Computed values

Task: estimate the DFT-PBEsol result for CuAl4Si (R-3m, no. 166).
Answer: unit-cell volume (hexagonal axes, Z = 3) 301.6 Å³

Q: What does AM05 give for Ti2RuZn (P4/mmm, no. 123)?
A: The unit-cell volume is 57.97 Å³ and the number of atoms in the cell is 4.

Q: What does LAK give for Bi2CdS4 (C2/m)?
A: The unit cell volume is 753.8 Å³ and the number of atoms in the cell is 28.

Q: What does HISS+SOC give for Cd2Hg2SSe2Te (C2, no. 5)?
A: The volume of the unit cell is 463.4 Å³ and the number of formula units Z is 2.

Task: estimate the DFT-PBEsol result for Zr6RuSe2 (P-62m, no. 189).
Answer: unit cell volume (9 atoms) 173.4 Å³ and volume per atom 19.27 Å³

Q: What does r2SCAN+rVV10 give for K2As2Se3S (P1, no. 1)?
A: The conventional cell volume is 237.4 Å³, the number of formula units Z is 1 and the volume per atom is 29.67 Å³.

Task: estimate the DFT-PBE result for Hf2WMoN4 (C2/m, no. 12).
Answer: conventional cell volume 174.4 Å³, number of formula units Z 2 and volume per atom 10.90 Å³

Task: estimate the DFT (r2SCAN) result for NaCa3Si2N5 (C2/c, no. 15).
Answer: cell volume V 1127 Å³, number of atoms in the cell 88 and volume per atom 12.81 Å³

Task: estimate the DFT (LDA) result for AsP (P-3m1) (remark: doubtful: it relaxed to a cell whose proportions differ from the given one's by over 8%).
Answer: volume of the conventional unit cell 81.05 Å³ and number of atoms in the cell 4

Task: estimate the MACE-MPA-0 (machine-learned potential) result for CsGeO6Br (P312, no. 149).
Answer: conventional cell volume (Z = 1) 151.4 Å³

Task: estimate the DFT-PBE result for NbVN2 (P-6m2, no. 187).
Answer: conventional cell volume 39.56 Å³ and number of formula units Z 1

Q: What does DFT (r2SCAN) give for Ta2VFeCo2 (C2/m, no. 12)?
A: The cell volume (12 atoms) is 155.2 Å³.

Q: What does DFT-PBE give for LaAsAl2O6 (R32, no. 155)?
A: The cell volume (hexagonal axes) is 320.1 Å³ and the number of atoms in the cell is 30.

Task: estimate the DFT (r2SCAN) result for Fr3TeF8 (I-42m, no. 121).
Answer: unit cell volume (24 atoms) 504.5 Å³ and volume per atom 21.02 Å³

Task: estimate the r2SCAN+rVV10 result for BaBS3 (P21/c, no. 14).
Answer: unit cell volume (Z = 4) 550.8 Å³

Task: estimate the DFT (r2SCAN) result for TaIr (Cmcm).
Answer: unit cell volume 131.3 Å³, number of atoms in the cell 8 and volume per atom 16.41 Å³